* SiO2, H migration by the interstitial mechanism, α-quartz, charge -1: RPA+ on r2SCAN's orbitals (remark: this method missed its lab check) migration barrier (along [0 0 1]) 0.33 eV
* Im-3m Na(110) on P6/mmm TiB2(10-11): r2SCAN+rVV10 work of separation 1.34 J/m², shortest distance across 2.66 Å, contact potential -1.65 eV
* monoclinic CdHgZn2S4 (No. 8), -1.5% uniaxial strain along [010]: r²SCAN longest distance from S to its first shell of neighbours 2.551 Å, mean transverse strain 0.473 %
* wurtsalt ZnZrN2 (P3m1), (11-20) surface: the study of adsorption in HSE06+D4 (starting from r2SCAN's structures) adsorption energy of H by HSE06+D4 -0.13 eV
* Ta4MoW5 (P4/mmm): HSE06 bulk modulus 273 GPa
* C15 CaPt2 (No. 227): r²SCAN shear modulus 64.3 GPa, Young's modulus 169 GPa, Poisson ratio 0.31, density 12.8 g/cm³, hydrostatic bulk modulus 148 GPa, universal anisotropy index 0.24
* monoclinic Ag2Zn3F8 (No. 12): r²SCAN electronic permittivity 2.58, ionic permittivity 4.94, refractive index 1.61, birefringence 0.039, reflectance below the gap 0.054, electronic polarisability 14.8 Å³ per formula unit
* CuAl2-type AgIn2, +0.5% uniaxial strain along [110]: r²SCAN density 8.323 g/cm³, mean distance to the nearest neighbour 2.930 Å, shortest distance from In to its first shell of neighbours 2.955 Å, longest distance from In to its first shell of neighbours 3.685 Å
* tetragonal Sc2Ni3P4 (No. 115): r²SCAN elastic constant (C11) 258 GPa, elastic constant (C12) 81.5 GPa, elastic constant (C13) 109 GPa, elastic constant (C33) 266 GPa, elastic constant (C44) 101 GPa, elastic constant (C66) 64.9 GPa
* cubic perovskite SrFeO3 (Pm-3m): PBEsol lowest optical phonon at the zone centre (negative if imaginary) 165.2 cm⁻¹
* trigonal HfV2C3 (No. 164): SevenNet-l3i5 (machine-learned potential) elastic constant C44 188.7 GPa, Poisson's ratio (Hill average) 0.267, longitudinal speed of sound in a polycrystal 7.615 km/s, transverse speed of sound in a polycrystal 4.296 km/s, elastic Debye temperature 657.6 K
* Au4GaSn2Sb (P2/m), 121Sb Mössbauer spectrum: r²SCAN isomer shift against InSb (Sb) -1.77 mm/s, quadrupole coupling (Sb) -1.81 mm/s, field gradient Vzz (Sb) 4.13 ×10²¹ V/m², field gradient's asymmetry (Sb) 0.66